DFT results

- Ca(SCN)2 [C2/c], for T = 300 K: r²SCAN frequency at 90% cumulative lattice thermal conductivity 162 cm-1
- double perovskite Ca2FeTaO6, for T = 600 K: r2SCAN+U frequency at 50% cumulative lattice thermal conductivity 76 cm-1, frequency at 90% cumulative lattice thermal conductivity 275 cm-1
- NbAs [I41md], for T = 600 K: r²SCAN frequency at 50% cumulative lattice thermal conductivity 129 cm-1, frequency at 90% cumulative lattice thermal conductivity 206 cm-1
- CuMg2(AsO4)2 [P-1], at 600 K: r²SCAN frequency at 50% cumulative lattice thermal conductivity 72 cm-1, frequency at 90% cumulative lattice thermal conductivity 211 cm-1
- double perovskite NaNd2IrO6, for T = 600 K: r²SCAN frequency at 50% cumulative lattice thermal conductivity 50 cm-1, frequency at 90% cumulative lattice thermal conductivity 227 cm-1
- Y2MnTe4 [Fd-3m], for T = 300 K: r2SCAN+rVV10 frequency at 50% cumulative lattice thermal conductivity 26 cm-1, frequency at 90% cumulative lattice thermal conductivity 68 cm-1
- MgFeSiO4 [Pnma], at 300 K: r2SCAN+U frequency at 50% cumulative lattice thermal conductivity 76 cm-1, frequency at 90% cumulative lattice thermal conductivity 210 cm-1
- La2ZrSe5 [Pnma], for T = 300 K: r2SCAN+rVV10 frequency at 50% cumulative lattice thermal conductivity 42 cm-1, frequency at 90% cumulative lattice thermal conductivity 117 cm-1
- Ag2In2GeO6 [C2/m], for T = 600 K: r²SCAN frequency at 50% cumulative lattice thermal conductivity 58 cm-1, frequency at 90% cumulative lattice thermal conductivity 196 cm-1
- TlInS2-III [P63/mmc], for T = 300 K: r²SCAN frequency at 50% cumulative lattice thermal conductivity 49 cm-1, frequency at 90% cumulative lattice thermal conductivity 179 cm-1
- CrP2Se6 [R3], for T = 300 K: r2SCAN+rVV10 frequency at 50% cumulative lattice thermal conductivity 36 cm-1, frequency at 90% cumulative lattice thermal conductivity 92 cm-1
- Gd4Si3S12 [R3c], at 600 K: r²SCAN frequency at 50% cumulative lattice thermal conductivity 38 cm-1, frequency at 90% cumulative lattice thermal conductivity 133 cm-1
- La2SiO5 [P21/c], at 300 K: r²SCAN frequency at 50% cumulative lattice thermal conductivity 45 cm-1, frequency at 90% cumulative lattice thermal conductivity 241 cm-1
- V2Te2O7F2 [P-1], for T = 300 K: r2SCAN+U+rVV10 frequency at 50% cumulative lattice thermal conductivity 53 cm-1, frequency at 90% cumulative lattice thermal conductivity 326 cm-1
- Ce3Cu3Sb4 [I-43d], at 300 K: r²SCAN frequency at 50% cumulative lattice thermal conductivity 48 cm-1, frequency at 90% cumulative lattice thermal conductivity 114 cm-1
- BaGdF5 [C2/c], for T = 300 K: r²SCAN frequency at 50% cumulative lattice thermal conductivity 50 cm-1, frequency at 90% cumulative lattice thermal conductivity 179 cm-1
- PbCuP2O7 [P21/c], at 300 K: r²SCAN frequency at 50% cumulative lattice thermal conductivity 37 cm-1, frequency at 90% cumulative lattice thermal conductivity 249 cm-1
- Pr3Au3Sb4 [I-43d], for T = 300 K: r2SCAN+rVV10 frequency at 50% cumulative lattice thermal conductivity 29 cm-1, frequency at 90% cumulative lattice thermal conductivity 65 cm-1
- In2SnTe [I-42d], at 300 K: r2SCAN+rVV10 frequency at 50% cumulative lattice thermal conductivity 23 cm-1, frequency at 90% cumulative lattice thermal conductivity 65 cm-1
- ZrVSi2O7 [C2], for T = 600 K: r2SCAN+U frequency at 50% cumulative lattice thermal conductivity 72 cm-1, frequency at 90% cumulative lattice thermal conductivity 303 cm-1
- Sr6YAl(BO3)6 [R-3], for T = 300 K: r²SCAN frequency at 50% cumulative lattice thermal conductivity 57 cm-1, frequency at 90% cumulative lattice thermal conductivity 145 cm-1
- Ba7Ti2Nb4O21 [R-3m], for T = 300 K: r²SCAN frequency at 50% cumulative lattice thermal conductivity 55 cm-1, frequency at 90% cumulative lattice thermal conductivity 205 cm-1
- CuNi2TeO6 [P1], for T = 600 K: r2SCAN+U frequency at 50% cumulative lattice thermal conductivity 68 cm-1, frequency at 90% cumulative lattice thermal conductivity 150 cm-1
- La4Si2O7S3 [I41/amd], for T = 600 K: r²SCAN frequency at 50% cumulative lattice thermal conductivity 46 cm-1, frequency at 90% cumulative lattice thermal conductivity 198 cm-1